First-principles data

[r²SCAN] La11Y5O24 in C2, #5, (1 1 0)-oriented surface, top layer LaO2, then Y2O, from the bulk band edges: surface IP = 4.6 eV
[r²SCAN] Eu2Co2GeC in Immm, #71: centroid of the occupied Ge 4s PDOS (EF = 0) = -9.02 eV, germanium 4p occupation number per atom = 3.1, centroid of the occupied Ge 4p PDOS (EF = 0) = -2.89 eV, carbon 2p occupation number per atom = 3.2, centroid of the occupied C 2p PDOS (EF = 0) = -3.45 eV
[r²SCAN] SrAu2 in Imma, #74 (remark: metallic, and in good metals electrons carry most of the heat): carrier thermal conductivity at 300 K according to the Wiedemann–Franz law = 47 W/m-K, B/G = 2.85, longitudinal sound velocity = 2.82 km s⁻¹, vt = 1.38 km s⁻¹, mean sound velocity vm = 1.55 km s⁻¹, Debye temperature θD = 158 K, minimum lattice contribution to the thermal conductivity = 0.37 W/m-K
[r²SCAN] HfTi3Rh2 in P4mm: mean imaginary dielectric constant ε₂ due to interband transitions at wavelengths of 800 to 2500 nm = 45